First-principles data

monoclinic TaNbC (space group C2/m) / r²SCAN / interband ε2 (3 eV): 16 / interband ε2 (5 eV): 13
tetragonal RuZn2 (space group I41/amd) / r²SCAN / interband ε2 (3 eV): 15 / interband ε2 (5 eV): 10
hexagonal ZrFe6Ge6 (space group P6/mmm) / r²SCAN / interband ε2 (3 eV): 17 / interband ε2 (5 eV): 13
tetragonal Cu3Te2 (space group P-421m) / r²SCAN / interband ε2 (3 eV): 8.5 / interband ε2 (5 eV): 8.9
Ca5AuZn4 (space group P4/mmm) / r²SCAN / interband ε2 (3 eV): 6.3 / interband ε2 (5 eV): 4.5
ErHCl (space group R-3m) / r2SCAN+rVV10 / interband ε2 (3 eV): 6.7 / interband ε2 (5 eV): 0.60
cubic CaYRh2 (space group Fm-3m) / r²SCAN / interband ε2 (0.5 eV): 28 / interband ε2 (0.75 eV): 30 / interband ε2 (1 eV): 35 / interband ε2 (1.25 eV): 21 / interband ε2 (1.5 eV): 13 / interband ε2 (2 eV): 8.7
La3CuZn2 (space group P4/mmm) / r²SCAN / interband ε2 (0.5 eV): 46 / interband ε2 (0.75 eV): 30 / interband ε2 (1 eV): 25 / interband ε2 (1.25 eV): 28 / interband ε2 (1.5 eV): 25 / interband ε2 (2 eV): 20
tetragonal Sr2PdPt (space group P4/mmm) / r²SCAN / interband ε2 (0.5 eV): 26 / interband ε2 (0.75 eV): 23 / interband ε2 (1 eV): 26 / interband ε2 (1.25 eV): 34 / interband ε2 (1.5 eV): 32 / interband ε2 (2 eV): 15
tetragonal BaIn4Ga3 (space group P4/mmm) / r²SCAN / interband ε2 (0.5 eV): 108 / interband ε2 (0.75 eV): 50 / interband ε2 (1 eV): 31 / interband ε2 (1.25 eV): 28 / interband ε2 (1.5 eV): 24 / interband ε2 (2 eV): 27
LiAuAl (space group P63/mmc) / r²SCAN / interband ε2 (3 eV): 7.7 / interband ε2 (5 eV): 3.7
La2InAl2 (space group P4/mbm) / r²SCAN / interband ε2 (3 eV): 11 / interband ε2 (5 eV): 7.8
rhombohedral Ag6InGa12 (space group R-3m) / r²SCAN / interband ε2 (0.5 eV): 152 / interband ε2 (0.75 eV): 130 / interband ε2 (1 eV): 99 / interband ε2 (1.25 eV): 72 / interband ε2 (1.5 eV): 46 / interband ε2 (2 eV): 24
tetragonal Ti2CrGe2 (space group P4/mbm) / r²SCAN / interband ε2 (0.5 eV): 31 / interband ε2 (0.75 eV): 30 / interband ε2 (1 eV): 27 / interband ε2 (1.25 eV): 28 / interband ε2 (1.5 eV): 22 / interband ε2 (2 eV): 24
tetragonal AcAg4Cd2 (space group I4/mmm) / r²SCAN / interband ε2 (0.5 eV): 70 / interband ε2 (0.75 eV): 44 / interband ε2 (1 eV): 35 / interband ε2 (1.25 eV): 29 / interband ε2 (1.5 eV): 28 / interband ε2 (2 eV): 14
tetragonal Hf2MnGa (space group P4/mmm) / r²SCAN / interband ε2 (3 eV): 22 / interband ε2 (5 eV): 9.6
orthorhombic Sc7Pd2Se2 (space group Imm2) / r²SCAN / interband ε2 (3 eV): 7.8 / interband ε2 (5 eV): 6.9
tetragonal Ca2LaAl (space group P4mm) / r²SCAN / interband ε2 (0.5 eV): 87 / interband ε2 (0.75 eV): 63 / interband ε2 (1 eV): 44 / interband ε2 (1.25 eV): 29 / interband ε2 (1.5 eV): 23 / interband ε2 (2 eV): 10
cubic IrZn6 (space group Fm-3m) / r²SCAN / interband ε2 (0.5 eV): 61 / interband ε2 (0.75 eV): 93 / interband ε2 (1 eV): 38 / interband ε2 (1.25 eV): 20 / interband ε2 (1.5 eV): 12 / interband ε2 (2 eV): 11
LiLu2Ir (space group Fm-3m) / r²SCAN / interband ε2 (3 eV): 10 / interband ε2 (5 eV): 10
Hf2Ni2Sn (space group P4/mbm) / r²SCAN / interband ε2 (0.5 eV): 20 / interband ε2 (0.75 eV): 32 / interband ε2 (1 eV): 38 / interband ε2 (1.25 eV): 39 / interband ε2 (1.5 eV): 25 / interband ε2 (2 eV): 24
orthorhombic La3Ru (space group Cmcm) / r²SCAN / interband ε2 (0.5 eV): 86 / interband ε2 (0.75 eV): 57 / interband ε2 (1 eV): 44 / interband ε2 (1.25 eV): 30 / interband ε2 (1.5 eV): 24 / interband ε2 (2 eV): 22
TiPt8Zn2 (space group C2/m) / r²SCAN / interband ε2 (0.5 eV): 81 / interband ε2 (0.75 eV): 62 / interband ε2 (1 eV): 51 / interband ε2 (1.25 eV): 47 / interband ε2 (1.5 eV): 38 / interband ε2 (2 eV): 34
orthorhombic TaNiPd (space group Cmcm) / r²SCAN / interband ε2 (3 eV): 20 / interband ε2 (5 eV): 12